calcium platinum phosphide (CaPt3P) (P4/nmm, #129) by r²SCAN -> shear elastic modulus 61.4 GPa, Young's modulus 163 GPa, ν 0.32, calculated density 12.4 g/cm3, bulk modulus (K) 152 GPa, elastic anisotropy index Aᵁ 0.14
Y2SiO4Se (Pbcm, #57) by r²SCAN -> density-of-states mass of conduction electrons 2.4 mₑ, effective DOS N_c (T = 300 K) 9.1e+19 per cm³, ΔE to next CB 0.03 eV, m_h 0.97 mₑ, hole DOS mass m_dh 4.3 mₑ, effective DOS N_v (T = 300 K) 2.2e+20 per cm³
magnesium tantalum nitride (MgTaN2) (I4_1/amd, #141) by G₀W₀@r²SCAN -> τ_e at 2 eV (G₀W₀) 4.9 fs, single-shot GW inelastic MFP of excited electrons at 2 eV 2.76 nm, single-shot GW inelastic MFP of excited electrons at 5 eV 1.8 nm
tantalum aluminum boride (Ta2AlB) (P6_3/mmc, #194) by r²SCAN -> heat of formation -0.52 eV per atom